Calculated properties

tetragonal ScMg<sub>2</sub>Al (P4/mmm, No. 123) by r2SCAN, from the optical spectrum -> Drude plasma frequency 4.98 eV
GeSi7 (R3), -1% biaxial strain in the (0001) plane by PET-OMAD-S (machine-learned potential) -> average volume per atom 18.1 A^3/atom
fluorite-type PtGa<sub>2</sub> (Fm-3m, No. 225), +3.38% [110]/[001] shear strain by PET-OMat-S (machine-learned potential) -> lowest zone-centre optic mode frequency (negative when imaginary) 147.6 1/cm
rhombohedral ordered Ga<sub>0.5</sub>Al<sub>0.5</sub>Sb (R-3m, No. 166) by DFT (PBEsol) -> bulk modulus K 65 GPa
rock-salt SrSe (Fm-3m), -1.2% biaxial strain in the (001) plane by PET-OMat-S (machine-learned potential) -> strain energy 2.866 meV/atom, direction-averaged in-plane stress σ<sub>ip</sub> (positive for tension) -1.275 GPa
tetragonal Hf<sub>2</sub>Au (I4/mmm, No. 139) by DFT (r2SCAN) -> bulk resistivity × MFP, basal plane 19.56 10⁻¹⁶ Ω m², out-of-plane (c-axis) ρλ product 30.46 10⁻¹⁶ Ω m²
cubic MgNi<sub>3</sub>C (Pm-3m, No. 221) by DFT (r2SCAN) -> average volume per atom 10.8 A^3/atom
N2S3Cl2 (P21) by r2SCAN+D4 -> D<sub>calc</sub> 2.18 g cm⁻³, energy above the lowest-energy combination of other phases 303 meV/atom